LuOs₃B₂ (P6/mmm)
functional: DFT-r2SCAN
Lu-site Vzz: 12.6 ×10²¹ V/m²
Lu quadrupolar asymmetry parameter ηQ: 0.00
magnitude of the Lu quadrupole coupling constant: 1067 MHz
highest-frequency Lu NQR line: 229 MHz
B quadrupolar asymmetry parameter ηQ: 0.00

C₄H₆S₄ (P2₁/c)
functional: vdW-DF2
calculated energy band gap: 0.91 eV

Ag₂ZnO₄ (Fd-3m), lattice fixed to that of Cu₂ZnO₄
functional: v2-sregTM
remark: doubtful: a missing or small moment may come from starting with too little spin, or none
DOS near EF (about ±0.4 eV): 0.970 states/eV per atom

MgCd4Te5 (I-4m2), holes
functional: r2SCAN + SOC
Seebeck coefficient (1e+18 cm⁻³ doping, 300 K): 482 uV/K
Seebeck coefficient (1e+19 cm⁻³ doping, 300 K): 288 uV/K
Seebeck coefficient (1e+20 cm⁻³ doping, 300 K): 114 uV/K
Seebeck coefficient (1e+21 cm⁻³ doping, 300 K): 29 uV/K

Li₃Ta₄O₁₂ (P1)
functional: DFT-r2SCAN
bulk modulus B: 113 GPa

BiSe₂(100)/CuInSe₂(110) heterostructure
functional: r2SCAN+rVV10 with HSE06 band edges
valence band offset of BiSe₂ with respect to CuInSe₂: -0.513 eV

Hf₈N₇ (P-3m1), (10-10) slab
functional: DFT-r2SCAN
surface formation energy: 2.23 J/m^2

Ca2Cu3Ga2 (C2/m)
functional: DFT-r2SCAN
elastic constant C11: 97.8 GPa
elastic constant C12: 37.4 GPa
elastic constant C13: 22.0 GPa
elastic constant C22: 107 GPa
elastic constant C23: 53.0 GPa
elastic constant C33: 130 GPa